Ni3Sn2Sb [Cmcm] by hybrid DFT (HSE06) (remark: doubtful: it includes the strain energy of another functional's geometry) → formation energy -0.32 eV per atom
RbTi2SbO6 [C2/c] by DFT (r2SCAN) → formation energy -2.61 eV per atom
SrSn5 [P6/mmm] by AM05 (remark: doubtful: it includes the strain energy of another functional's geometry) → formation energy -0.30 eV per atom
Co5Al4Ge [P4/mmm] by DFT (PBEsol) → formation energy -0.52 eV per atom
InS [Immm] by r2SCAN+rVV10 → formation energy -0.69 eV per atom; vs measured: InS (Pnnm): formation enthalpy = -138.1 kJ/mol (298.15 K)
ScTaMn4 [P4/mmm] by PET-OMat-S (machine-learned potential) → formation energy -0.01 eV per atom
KZnP [P63/mmc] by DFT (r2SCAN) → formation energy -0.59 eV per atom
CuAu-ordered In0.5Ga0.5Sb by r2SCAN+rVV10 → formation energy -0.19 eV per atom
LuInPbCl6 [P312] by hybrid DFT (HSE06) → formation energy -1.69 eV per atom
Ti2BC [Amm2] by rVV10 → formation energy -0.66 eV per atom
Y8PtGe3Te4 [R-3m] by r2SCAN+rVV10 → formation energy -1.40 eV per atom
TlAgThSe3 [Cmcm] by r2SCAN+rVV10 → formation energy -1.20 eV per atom